DFT results

F_O-Al_Ti in anatase TiO₂ was studied in HSE06 hybrid DFT (remark: shallow levels aren't counted), where its q_max (most positive stable charge) equals 1 e and its most negative thermodynamically stable charge state equals 0 e.